C24H20Br2N2O4 in P-1 by r²SCAN+rVV10 => elastic stiffness C24 3.0 GPa, elastic stiffness C25 1.1 GPa, elastic stiffness C26 2.5 GPa, elastic stiffness C34 -0.4 GPa, elastic stiffness C35 -0.1 GPa, elastic stiffness C36 1.2 GPa
ZnCr₂TiO₆ in R3 by r²SCAN+U => Pugh ratio (K/G) 2.27, speed of sound (longitudinal) 8.07 km/s, transverse speed of sound 4.25 km/s, mean sound velocity v_m 4.75 km/s, Debye temperature (Θ_D) 656 K, minimum lattice thermal conductivity 2.0 W/m·K
YbIrSn in P6̄2m by DFT-r2SCAN (remark: metallic, and in good metals electrons carry most of the heat) => Pugh ratio (K/G) 3.09, speed of sound (longitudinal) 3.60 km/s, transverse speed of sound 1.71 km/s, mean sound velocity v_m 1.93 km/s, Debye temperature (Θ_D) 208 K, minimum lattice thermal conductivity 0.52 W/m·K
half-Heusler HoPdBi, temperature: 300 K by DFT-r2SCAN => κ_ph 7.2 W/m·K, k_L (no isotope scattering) 7.2 W/m·K, lattice thermal conductivity at a grain size of 100 nm 4.5 W/m·K, phonon thermal diffusivity 4.4 mm²/s, constant-volume volumetric heat capacity ρc_v 1.65 MJ/(m³ K), C_v-weighted anharmonic phonon linewidth as % of frequency 0.80
Ag₂PS₃ in P2₁/c by DFT-HSE06 => calculated minimum direct band gap 3.06 eV, calculated E_g (with SOC) 2.98 eV
Li₅TaO₅ in C2/c, holes by r²SCAN+SOC => thermopower at 300 K for a doping level of 1e+18 cm⁻³ 772 μV/K, thermopower at 300 K for a doping level of 1e+19 cm⁻³ 574 μV/K, thermopower at 300 K for a doping level of 1e+20 cm⁻³ 376 μV/K, thermopower at 300 K for a doping level of 1e+21 cm⁻³ 178 μV/K
Mg3NpO6 in R-3 by DFT-r2SCAN => formation energy relative to the convex hull 43 meV atom⁻¹, atomisation energy per atom 5.62 eV/atom, density ρ 5.67 g/cm³, formation enthalpy with spin-orbit coupling -2.999 eV/atom
La3PSe2 in Immm, (001) surface, 6.4 Å film by DFT-r2SCAN => D(E) averaged from about 0.2 eV below to about 0.2 eV above E_F 0.366 states/eV per atom
C₁₄H₁₄ClN in P1̄ by r²SCAN+rVV10 => elastic stiffness C45 -0.7 GPa, elastic stiffness C46 -0.3 GPa, elastic stiffness C56 -1.0 GPa
Pb₂BiInS₅ in Cmc2₁ by r²SCAN+rVV10 => calculated E_g 1.60 eV
SrMg₂Au₄ in I4/mmm by DFT-r2SCAN => product of resistivity and electron mean free path along the least favourable axis 21.4 ×10⁻¹⁶ Ω m²
P63/mmc Zr2InN(0001) on Fm-3m CdF2(111) by r²SCAN+rVV10 => shortest interatomic distance across the interface 2.21 Å, dipole-induced potential shift at the interface -0.104 eV
amorphous Hf40Ta23Te37 oxide by r²SCAN with HSE06's shift (remark: a learned potential made the glass) => calculated optical band gap (Tauc) 4.100 eV, n at 633 nm 2.099
keutschite (AgCu₂AsS₄) by DFT-HSE06 => calculated E_g 1.46 eV
ZnSe(001) contacted by CaGe by DFT-r2SCAN => interface energy per unit area -1.17 J/m²
Sc₄Ru₂PdSn in R3̄m by DFT-r2SCAN => σ_abs/V for a small spherical nanoparticle in water at λ = 400–700 nm 16 μm²/μm³, σ_abs/V for a small spherical nanoparticle in water at λ = 700–1350 nm 7.7 μm²/μm³